Simulation summary

tetragonal Fe₂InSi (No. 123) by WC (remark: another spin order may be lower) → magnetic moment 1.39 μB per formula unit
Ta2VO6 (P-31m) by r2SCAN (remark: other calculations of this phase find no net moment) → magnetic moment 3.00 μB per formula unit
tetragonal Ta₃V₅O₂₀ (No. 75) by r2SCAN+U → magnetic moment 0.00 μB per formula unit
Ru2Co5Ge2Si2 (P3m1) by MS2 (remark: another spin order may be lower) → magnetic moment 4.53 μB per formula unit
rhombohedral MnPdCuSn (No. 166) by r2SCAN → magnetic moment 4.29 μB per formula unit
AgAu2F8 (P21/c) by r2SCAN → magnetic moment 1.00 μB per formula unit
tetragonal Ba₂Ti₃O₈ (No. 100) by r2SCAN → magnetic moment 0.00 μB per formula unit
orthorhombic CdAlON (No. 29) by r2SCAN → magnetic moment 0.00 μB per formula unit
monoclinic VZrS₃Se (No. 8) by rVV10 (remark: another spin order may be lower) → magnetic moment 1.01 μB per formula unit
hexagonal Cs₃Mn₂GeCl₉ (No. 194) by r2SCAN+rVV10 → magnetic moment 0.00 μB per formula unit
Y2Fe14B (P42/mnm) by r2SCAN+D4 → magnetic moment 32.97 μB per formula unit
orthorhombic VAu₂ (No. 71) by PBEsol (remark: not the ground state) → magnetic moment 1.63 μB per formula unit
rhombohedral BiVF₆ (No. 148) by WC (remark: doubtful: it relaxed to a cell whose proportions differ from the given one's by over 8%; another spin order may be lower) → magnetic moment 2.0 μB per formula unit
2H β-cuprous thiocyanate by r2SCAN → magnetic moment 0.00 μB per formula unit
monoclinic Ni₃F₈ (No. 3) by r2SCAN+U → magnetic moment 0.00 μB per formula unit
W3TeS5 (P31m) by r2SCAN → magnetic moment 0.00 μB per formula unit
tetragonal Na₄CuNiF₈ (No. 140) by PBE+U (remark: another spin order may be lower) → magnetic moment 3.00 μB per formula unit
Ac2NiFeO6 (C2/m) by r2SCAN+U → magnetic moment 6.0 μB per formula unit
rhombohedral Ca₃MoO₆ (No. 148) by r2SCAN → magnetic moment 0.00 μB per formula unit
monoclinic AuGaZrO₄ (No. 12) by r2SCAN → magnetic moment 0.00 μB per formula unit
orthorhombic Ta₃S₂ (No. 39) by r2SCAN → magnetic moment 0.00 μB per formula unit
cubic Ti₆In₂ON (No. 225) by PBEsol (remark: another spin order may be lower) → magnetic moment 0.98 μB per formula unit
hexagonal Hf₂Zr₆Fe (No. 189) by r2SCAN → magnetic moment 0.00 μB per formula unit
tetragonal YCoC (No. 131) by PBEsol (remark: the magnetic order is undecided) → magnetic moment 0.35 μB per formula unit
W3C2 (P63/mcm) by r2SCAN → magnetic moment 0.00 μB per formula unit
rhombohedral Tl₂Cr₃TaO₈ (No. 166) by PBE+U → magnetic moment 0.00 μB per formula unit
L12 YPd3 (Pm-3m) by r2SCAN → magnetic moment 0.00 μB per formula unit
tetragonal Pr₄CuS₃ (No. 139) by r2SCAN (remark: 4f moments left out) → magnetic moment 0.00 μB per formula unit
hexagonal Ru₄GeSi (No. 187) by PW91 (remark: another spin order may be lower) → magnetic moment 1.54 μB per formula unit
tetragonal RhPd₅ (No. 123) by r2SCAN → magnetic moment 3.41 μB per formula unit
orthorhombic FeNiH₄ (No. 65) by HSEsol (remark: another spin order may be lower) → magnetic moment 2.29 μB per formula unit
monoclinic Fe₅Co₂MnPtNi (No. 6) by PBEsol (remark: doubtful; another spin order may be lower) → magnetic moment 19.26 μB per formula unit